DFT results

According to r²SCAN, for one domain at 0 K, SeO2 [Ama2] has an absolute c-axis piezoelectric strain coefficient d33 of 44.2 pC/N.
According to r²SCAN, for one domain at 0 K, Sr4OI3Br3 [P63mc] has an absolute c-axis piezoelectric strain coefficient d33 of 1.0 pC/N.
According to PBEsol, for one domain at 0 K, LiAlSiS4 [I-4] has an absolute c-axis piezoelectric strain coefficient d33 of 0.0 pC/N.